With r²SCAN, we obtain for Gd2AlGe2 (gadolinium aluminum germanide) in Immm, no. 71 a unit cell volume of 217.6 Å³ and a number of formula units Z of 2. Calculations on FGdO5U2 in P-3m1, no. 164 with r²SCAN yield a unit cell volume of 247.3 Å³, a number of atoms in the cell of 18 and a volume per atom of 13.74 Å³. Calculations on ordered Al0.5In0.25Ga0.25 in P4/mmm, no. 123 with LDA yield a unit cell volume of 73.81 Å³ and a number of atoms in the cell of 4. With GGA-PBEsol, we obtain for NbTiO4 (niobium titanium oxide) in P4/mmm, no. 123 a unit cell volume (6 atoms) of 57.80 Å³. With r2SCAN+rVV10, we obtain for CsRb2AlBi2 in Ibam a unit cell volume (Z = 4) of 1063 Å³ and a volume per atom of 44.29 Å³. Calculations on Cd2Hg2SSeTe2 in Cm, no. 8 with Stillinger-Weber (force field) yield a unit cell volume of 957.5 Å³ and a number of atoms in the cell of 32. Calculations on AgSbS2 in P4mm with HSEsol yield a unit cell volume (4 atoms) of 85.07 Å³ and a volume per atom of 21.27 Å³. With r²SCAN, we obtain for LiPa2TaO8 (lithium protactinium tantalum oxide) in Cmmm, no. 65 a unit cell volume of 326.2 Å³ and a number of formula units Z of 2. Calculations on the Pt-Cu-Al compound PtCuAl2 in Cm, no. 8 with GGA-PBE yield a unit cell volume of 114.9 Å³ and a number of formula units Z of 2. Calculations on LaLuV2O8 (lanthanum lutetium vanadium oxide) in I-4m2, no. 119 with LDA+U yield a unit cell volume (Z = 2) of 321.4 Å³. With HSE, we obtain for sodium yttrium sulfide in P-3m1, no. 164 a unit cell volume (Z = 1) of 92.53 Å³. With GGA-PBE, we obtain for CMo2NTi2 in Imm2, no. 44 a unit cell volume of 152.8 Å³ and a number of formula units Z of 2. Calculations on CsLiAg2Te2 (cesium lithium silver telluride) in P-3m1, no. 164 with r2SCAN+D3(BJ) yield a unit cell volume (6 atoms) of 172.7 Å³. With GGA-PBEsol, we obtain for Al3AsSb2 in P3m1, no. 156 a unit cell volume (Z = 1) of 162.0 Å³ and a volume per atom of 26.99 Å³. Calculations on the Pd-Zn-Al compound Pd6ZnAl in P4/mmm, no. 123 with PET-OMat-S (machine-learned potential) yield a unit cell volume (Z = 1) of 119.3 Å³ and a volume per atom of 14.91 Å³. With vdW-DF3-opt2, we obtain for monoclinic thallium gallium diselenide (remark: it relaxed far from the starting structure) a unit cell volume (64 atoms) of 1794 Å³.